Calculated properties

We ran SCAN on the (100) surface of Bi2O2S [I4/mmm] (7.6 Å film) and found that its CBM depth below vacuum is 3.31 eV.

We ran derived from perturbation theory for the dielectric response (r2SCAN) on LiAu2PS4 [I222] and found that its in-plane birefringence is 0.361.

When HfMoGe [P-62m] is calculated with r2SCAN, the maximum local moment m_max is 0.50 Bohr magnetons, the μ_0M_s is 0.16 T, the absolute spin polarisation at the Fermi level is 44 % and the energy by which FM order is favored over the best competing order is 14 meV per magnetic atom.

We ran r2SCAN+rVV10 on Cd3SnSe5 [C222] and found that its heat of formation is -0.62 eV atom⁻¹.